DFT results

Within SevenNet-0 (machine-learned potential), Pb2B2SiO7 [P-421m] is found to have a cell volume (24 atoms) of 285.4 Å³.
BaSrPdZn [R3m] was studied in HSEsol, where its cell volume (hexagonal axes, Z = 3) equals 418.3 Å³ and its volume per atom equals 34.86 Å³.
Within HSE, AgZnAsO4 [I-4] is found to have a cell volume of 212.4 Å³ and a number of atoms in the cell of 14.
Ni4GaSi7 [P-43m] was studied in GGA-PBEsol, where its cell volume equals 157.3 Å³ and its number of formula units Z equals 1.
Within r2SCAN+rVV10, Mg3Al2N4 [C2/c] is found to have a cell volume (Z = 4) of 385.9 Å³.
GaVSe4 [Pnc2] was studied in r²SCAN, where its cell volume equals 251.5 Å³ and its number of atoms in the cell equals 12.
Li11FeW7O28 [Cm] was studied in r2SCAN+U, where its cell volume equals 1163 Å³ and its number of atoms in the cell equals 94.
Within HSE, Ni2CuSn [I4/mmm] (remark: doubtful: it relaxed to a cell whose proportions differ from the given one's by over 8%) is found to have a cell volume of 104.1 Å³ and a number of atoms in the cell of 8.
BeZn3S2Se2 [Amm2] was studied in PET-OMat-S+D3(BJ) (machine-learned potential), where its cell volume (Z = 2) equals 312.1 Å³.
Within r²SCAN, Be15AlSb5O28 [R3m] is found to have a cell volume (hexagonal axes, Z = 3) of 1380 Å³.
Within PET-OMat-S+D3(BJ) (machine-learned potential), As2TeSeBr2 [Pm] is found to have a cell volume of 165.7 Å³, a number of atoms in the cell of 6 and a volume per atom of 27.62 Å³.
Within HSE, zircon-type ScVO4 is found to have a cell volume of 279.8 Å³ and a number of atoms in the cell of 24.